Computed values

- Co3Ir5 (space group C2/c): DFT (r2SCAN) conventional cell volume 420.5 Å³, number of atoms in the cell 32
- ZnPb3S3Se (space group R3m): DFT (PBEsol) conventional cell volume (hexagonal axes, 24 atoms) 565.9 Å³